First-principles data

- VTiC [R3m]: PET-MAD-S 1.6 (machine-learned potential) volume of the unit cell (hexagonal axes, Z = 3) 107.9 Å³
- Rb2Ca2H4ClF [I4/mmm]: PET-MAD-S 1.6 (machine-learned potential) unit cell volume 409.1 Å³, number of atoms in the cell 20
- KLaHf2Se6 [P4/mmm]: GGA-PBE volume of the conventional unit cell 282.1 Å³, number of formula units Z 1
- GaSc3N4 [C2/m]: SevenNet-l3i5 (machine-learned potential) cell volume V 179.2 Å³, number of formula units Z 2, volume per atom 11.20 Å³
- Ti8NiZn3 [P4/mmm]: PET-OMat-S (machine-learned potential) cell volume V (12 atoms) 190.8 Å³, volume per atom 15.90 Å³
- sphalerite-type CdSe: PBEsol+D3(BJ) unit cell volume (8 atoms) 217.4 Å³
- VMoP2 [P-6m2]: GGA-PBE volume of the conventional unit cell (8 atoms) 114.2 Å³
- NbIr5 [Cmmm]: HSE06 unit-cell volume 173.4 Å³, number of formula units Z 2
- CuAg14Zn [Amm2]: r²SCAN cell volume (Z = 2) 536.6 Å³
- Co3Ni3Ge2Si4 [Pm]: r²SCAN conventional cell volume (Z = 1) 140.2 Å³
- In2GaYN4 [Pm]: GGA-PBEsol cell volume V (8 atoms) 119.1 Å³, volume per atom 14.89 Å³
- Mg2Si [Fm-3m]: GGA-PBE unit-cell volume (12 atoms) 257.5 Å³
- HfNbCSb [P-3m1]: r²SCAN conventional cell volume (8 atoms) 132.6 Å³, volume per atom 16.57 Å³
- Sn [Cmce]: LDA volume of the conventional unit cell (16 atoms) 420.1 Å³, volume per atom 26.26 Å³
- Ga3NO3 [P63/m]: GGA-PBEsol unit cell volume (14 atoms) 182.9 Å³
- cubic perovskite SrNbO3 [Pm-3m]: SevenNet-l3i5 (machine-learned potential) unit cell volume 68.45 Å³, number of atoms in the cell 5
- RuPtNi4Si6 [Pmm2]: SevenNet-l3i5 (machine-learned potential) (remark: doubtful: it relaxed to a cell whose proportions differ from the given one's by over 8%) unit cell volume 146.1 Å³, number of atoms in the cell 12
- TiReS2Te2 [P-6m2]: PBE+D3(BJ) unit-cell volume 126.7 Å³, number of atoms in the cell 6
- Hf3Ti2S5Se5 [Cm]: r2SCAN+D3(BJ) unit cell volume 682.4 Å³, number of atoms in the cell 30
- RhSi4O10 [P4/ncc]: HSE06+D3 cell volume V 838.1 Å³, number of atoms in the cell 60
- Nb2MoReS8 [P3m1]: r2SCAN+rVV10 conventional cell volume (Z = 1) 225.9 Å³
- Ba4Zn3Al [Pmm2]: r²SCAN unit cell volume (8 atoms) 282.6 Å³
- PbSnSeTe [P2/m]: SCAN unit cell volume 244.1 Å³, number of formula units Z 2
- Rb2YGaBr6 [R-3]: r²SCAN unit cell volume (hexagonal axes) 1112 Å³, number of formula units Z 3